Simulation summary

crystal; symmetry; theory; result
CuSnVS4; Imma; r²SCAN; "conventional cell volume 533.7 Å³; number of atoms in the cell 28"
Pb2Sn2STe3; Pmmm; PET-OMAD-S (machine-learned potential); "unit cell volume 244.1 Å³; number of formula units Z 1"